r2SCAN predicts that hexagonal Hg<sub>3</sub>Gd in P6<sub>3</sub>/mmc, No. 194 has an EFG V<sub>zz</sub> (Gd) of 3.38 ×10²¹ V/m², a η of the EFG at Gd of 0.00, a modulus of the gadolinium nuclear quadrupole coupling e²Qq/h of 104 MHz and a maximum gadolinium nuclear quadrupole resonance (NQR) frequency of 51.9 MHz. r2SCAN predicts that trigonal Ac<sub>2</sub>PH<sub>2</sub>Cl in P-3m1, No. 164 has an EFG V<sub>zz</sub> (Ac) of 27.8 ×10²¹ V/m², a η of the EFG at Ac of 0.00, an EFG V<sub>zz</sub> (P) of -0.29 ×10²¹ V/m², a η of the EFG at P of 0.00, an EFG V<sub>zz</sub> (H) of -0.29 ×10²¹ V/m² and a η of the EFG at H of 0.00. r2SCAN predicts that tetragonal AgBS<sub>2</sub>O<sub>8</sub> in P4/ncc, No. 130 has an EFG V<sub>zz</sub> (S) of -6.63 ×10²¹ V/m², a η of the EFG at S of 0.82, a modulus of the sulfur nuclear quadrupole coupling e²Qq/h of 11.1 MHz and a maximum sulfur nuclear quadrupole resonance (NQR) frequency of 6.15 MHz. r2SCAN gives CaCu2SnS4 in I-42m an EFG V<sub>zz</sub> (Ca) of 1.86 ×10²¹ V/m², a η of the EFG at Ca of 0.00, a modulus of the calcium nuclear quadrupole coupling e²Qq/h of 1.83 MHz, a maximum calcium nuclear quadrupole resonance (NQR) frequency of 0.393 MHz, an EFG V<sub>zz</sub> (Cu) of 1.92 ×10²¹ V/m² and a η of the EFG at Cu of 0.00.